{"formula": "Ca4ClSbTe2", "sg": "I4/mmm", "xc": "mBEEF", "unit cell volume (16 atoms) [Å³]": 514.6}
{"formula": "lithium niobate", "sg": "Ima2", "xc": "r²SCAN", "unit cell volume [Å³]": 694.8, "number of atoms in the cell": 40, "volume per atom [Å³]": 17.37}
{"formula": "AgBSe2", "sg": "I-42d", "xc": "MS-PBEl", "unit cell volume [Å³]": 307.6, "number of formula units Z": 4, "volume per atom [Å³]": 19.22}
{"formula": "N4YZr3", "sg": "Pm-3m", "xc": "LDA", "unit cell volume [Å³]": 96.56, "number of formula units Z": 1, "volume per atom [Å³]": 12.07}
{"formula": "Au4La2O2Ti", "sg": "Cmce", "xc": "r²SCAN", "unit cell volume [Å³]": 1451, "number of atoms in the cell": 72, "volume per atom [Å³]": 20.15}
{"formula": "Sn4TiW", "sg": "Fdd2", "xc": "PET-MAD-S 1.6 (machine-learned potential)", "unit cell volume (48 atoms) [Å³]": 1019}
{"formula": "hcp platinum", "sg": "P63/mmc", "xc": "PBEsol", "unit cell volume [Å³]": 30.23, "number of atoms in the cell": 2, "volume per atom [Å³]": 15.12}
{"formula": "AlH6O12U3", "sg": "R-3", "xc": "r2SCAN+U", "unit cell volume (hexagonal axes) [Å³]": 768.2, "number of atoms in the cell": 66}
{"formula": "O6Pb2TaTi", "sg": "P4/mmm", "xc": "LDA", "unit cell volume [Å³]": 124.0, "number of formula units Z": 1, "volume per atom [Å³]": 12.40}
{"formula": "Ag2CuAsS4", "sg": "Pmn21", "xc": "r²SCAN", "unit cell volume [Å³]": 334.4, "number of formula units Z": 2}
{"formula": "AlAg", "sg": "R-3m", "xc": "CHGNet 0.3.0 (machine-learned potential)", "unit cell volume (hexagonal axes) [Å³]": 101.6, "number of formula units Z": 3, "volume per atom [Å³]": 16.93}
{"formula": "Rb4NpF10", "sg": "I4/m", "xc": "r²SCAN", "unit cell volume (30 atoms) [Å³]": 607.8, "volume per atom [Å³]": 20.26}
{"formula": "Al3Ca2Zn", "sg": "R-3m", "xc": "PBEsol", "unit cell volume (hexagonal axes, Z = 3) [Å³]": 366.3}
{"formula": "ordered Rb0.8Li0.2I", "sg": "Immm", "xc": "PET-OMat-S+D3(BJ) (machine-learned potential)", "unit cell volume (20 atoms) [Å³]": 878.3}
{"formula": "TaNiB", "sg": "Pnma", "xc": "r²SCAN", "unit cell volume (Z = 4) [Å³]": 130.1}
{"formula": "B2CuFe", "sg": "Imm2", "xc": "HSE06", "remark": "doubtful: a missing or small moment may come from starting with too little spin, or none", "unit cell volume (8 atoms) [Å³]": 71.25}
{"formula": "AlCuMgO3", "sg": "R3m", "xc": "r²SCAN", "unit cell volume (hexagonal axes, Z = 3) [Å³]": 181.3, "volume per atom [Å³]": 10.07}
{"formula": "AlMg3", "sg": "Fm-3m", "xc": "HSE06", "unit cell volume [Å³]": 332.3, "number of atoms in the cell": 16}
{"formula": "MgO4Sc2", "sg": "Fd-3m", "xc": "r²SCAN", "unit cell volume [Å³]": 669.2, "number of formula units Z": 8, "volume per atom [Å³]": 11.95}
{"formula": "ordered Zr0.25Ti0.75Si", "sg": "Cm", "xc": "r²SCAN", "unit cell volume [Å³]": 248.9, "number of atoms in the cell": 16}
{"formula": "Br2CaCl2Sr", "sg": "P-1", "xc": "PBEsol", "unit cell volume [Å³]": 354.3, "number of atoms in the cell": 12, "volume per atom [Å³]": 29.53}
{"formula": "Cu3Au-type Au3Pd", "xc": "r²SCAN", "unit cell volume [Å³]": 67.30, "number of atoms in the cell": 4}
{"formula": "InScAl2O6", "sg": "P21/c", "xc": "PBEsol", "unit cell volume [Å³]": 216.0, "number of atoms in the cell": 20}
{"formula": "As4Cs6LaO16Sc", "sg": "C2/m", "xc": "PBE0", "unit cell volume [Å³]": 1066, "number of atoms in the cell": 56}